Computed values

formula	symmetry	functional	frequency of the most intense IR-active phonon [1/cm]	intensity of the strongest infrared line [km/mol]	total infrared absorption intensity [km/mol]	highest polar LO phonon frequency [1/cm]
CoSb₂F₁₂	P1̄	r2SCAN+U+rVV10 and HSE06	584	432	2941	725